DFT results

We ran r²SCAN on RhV<sub>8</sub> [I4/mmm] (remark: the magnetic order is undecided) and found that its total magnetization per formula unit is 0.41 μ_B. We ran r²SCAN on KBrF<sub>4</sub> [I4/mcm] and found that its total magnetization per formula unit is 0.00 μ_B. When Fe<sub>3</sub>Nb [Fm-3m] is calculated with PBE, the total magnetization per formula unit is 5.13 μ_B. When NaInCr<sub>2</sub>O<sub>8</sub>·2H<sub>2</sub>O [C2/m] is calculated with r²SCAN, the total magnetization per formula unit is 0.00 μ_B. We ran r²SCAN on InPd<sub>2</sub>Na [I4/mmm] and found that its total magnetization per formula unit is 0.00 μ_B. When RuCo<sub>3</sub> [P-6m2] is calculated with PBEsol (remark: other calculations of this phase find no net moment), the total magnetization per formula unit is 4.00 μ_B. When NpK<sub>3</sub>Br<sub>6</sub> [P2<sub>1</sub>/c] is calculated with r2SCAN+rVV10, the total magnetization per formula unit is 4.0 μ_B. When ZrNiF<sub>6</sub> [Fm-3m] is calculated with HSE06 (remark: other calculations of this phase find no net moment), the total magnetization per formula unit is 2.0 μ_B. We ran PBEsol on HMnOI [Cmc2<sub>1</sub>] and found that its total magnetization per formula unit is 0.00 μ_B. We ran r²SCAN on In<sub>3</sub>Ca<sub>9</sub>O<sub>2</sub> [C2/m] and found that its total magnetization per formula unit is 0.49 μ_B. We ran PBEsol on AlFe<sub>2</sub>C [R-3m] and found that its total magnetization per formula unit is 0.00 μ_B. We ran PBEsol on ReNiSr<sub>2</sub>O<sub>6</sub> [Fm-3m] (remark: another spin order may be lower) and found that its total magnetization per formula unit is 2.61 μ_B. We ran r²SCAN on half-Heusler RuNbSb [F-43m] and found that its total magnetization per formula unit is 0.00 μ_B. We ran vdW-DF3-opt2 on L12 Mn3Ir [Pm-3m] and found that its total magnetization per formula unit is 1.29 μ_B. We ran r²SCAN on HfCuNS [P4/nmm] and found that its total magnetization per formula unit is 0.00 μ_B. When Ti6Co5Ni [Immm] is calculated with r2SCAN+rVV10 (remark: another spin order may be lower), the total magnetization per formula unit is 3.29 μ_B. We ran r²SCAN on CdTi [P4/nmm] and found that its total magnetization per formula unit is 0.00 μ_B. We ran r²SCAN on NiTa<sub>4</sub>B [P4/mcc] and found that its total magnetization per formula unit is 0.00 μ_B. When Cu<sub>5</sub>Co<sub>4</sub> [I4/mmm] is calculated with LDA (VWN) (remark: another spin order may be lower), the total magnetization per formula unit is 6.14 μ_B. When Ca2PI [R-3m] is calculated with r2SCAN+rVV10, the total magnetization per formula unit is 0.00 μ_B. We ran vdW-DF-cx on TiCo5 [F-43m] (remark: doubtful; another spin order may be lower) and found that its total magnetization per formula unit is 6.39 μ_B. We ran r²SCAN on Sr4SbAsO [P4/nmm] and found that its total magnetization per formula unit is 0.00 μ_B. When NiZr<sub>4</sub>Ge [P4/mcc] is calculated with r²SCAN, the total magnetization per formula unit is 0.30 μ_B. When AlPt<sub>2</sub>Ba<sub>2</sub> [Immm] is calculated with r²SCAN, the total magnetization per formula unit is 0.00 μ_B. When Co<sub>4</sub>MgLa<sub>8</sub> [C2/m] is calculated with r²SCAN, the total magnetization per formula unit is 0.00 μ_B. When WDyB<sub>4</sub> [Pbam] is calculated with HSEsol (remark: other calculations of this phase find no net moment), the total magnetization per formula unit is 5.00 μ_B. We ran HSE06 on Co<sub>4</sub>Mn<sub>3</sub>Ge [I4/mmm] and found that its total magnetization per formula unit is 17.65 μ_B. We ran HSEsol on IrB [F-43m] and found that its total magnetization per formula unit is 0.00 μ_B. When InCo<sub>2</sub>MnN [P4/mmm] is calculated with HSE06, the total magnetization per formula unit is 5.81 μ_B. When SrGeN2 [Cmce] is calculated with r²SCAN, the total magnetization per formula unit is 0.00 μ_B. We ran PBEsol on Bi<sub>2</sub>Mg<sub>2</sub>Eu [P-3m1] (remark: other calculations of this phase find no net moment) and found that its total magnetization per formula unit is 7.00 μ_B. When rock-salt YAs [Fm-3m] is calculated with r²SCAN, the total magnetization per formula unit is 0.00 μ_B.